Calculated properties

Ru6Rh6CuNi3 (space group Fmm2) / r2SCAN+rVV10 / volume of the conventional unit cell (64 atoms): 822.0 Å³
Pd2TiIn (space group Fm-3m) / r2SCAN meta-GGA / volume of the conventional unit cell: 262.2 Å³ / number of atoms in the cell: 16
BeBPO4F2 (space group Fdd2) / r2SCAN0 / cell volume V: 803.5 Å³ / number of atoms in the cell: 72
NaKMnF4 (space group I4mm) / DFT (PBEsol) / unit cell volume: 217.0 Å³ / number of atoms in the cell: 14 / volume per atom: 15.50 Å³
C7H5NS5 (space group P-1) / r2SCAN+D3(BJ) / cell volume: 493.6 Å³ / number of formula units Z: 2
LiOH (space group P4/nmm) / DFT (PBE) / unit cell volume: 58.56 Å³ / number of atoms in the cell: 6
Mg2ZnO3 (space group C2/m) / rigid-ion Morse (force field) / volume of the conventional unit cell: 224.8 Å³ / number of formula units Z: 4
MgZrSc5Sn (space group Amm2) / MACE-MPA-0 (machine-learned potential) / cell volume V (Z = 2): 369.0 Å³
C15H15N3O3S (space group P-1) / r2SCAN+rVV10 / volume of the conventional unit cell (Z = 2): 710.4 Å³
CaZr2Zn3 (space group P4/mmm) / r2SCAN meta-GGA / unit-cell volume: 119.8 Å³ / number of atoms in the cell: 6
AuSi4P2 (space group C2/m) / HSE06 hybrid DFT / volume of the conventional unit cell: 247.5 Å³ / number of formula units Z: 2 / volume per atom: 17.68 Å³
MgPd3Sn (space group C2/c) / r2SCAN meta-GGA / unit cell volume: 325.6 Å³ / number of atoms in the cell: 20 / volume per atom: 16.28 Å³
LaCoO3 (space group Imma) / HSE06 hybrid DFT (remark: doubtful) / volume of the unit cell: 218.6 Å³ / number of atoms in the cell: 20 / volume per atom: 10.93 Å³
LaMg2Pd (space group Cmcm) / r2SCAN meta-GGA / volume of the conventional unit cell (16 atoms): 380.5 Å³
HfTaNb4N6 (space group P-6m2) / r2SCAN meta-GGA / cell volume V: 129.4 Å³ / number of atoms in the cell: 12 / volume per atom: 10.79 Å³
Cs2Cd2O3 (space group C2/m) / r2SCAN meta-GGA / cell volume V (14 atoms): 310.0 Å³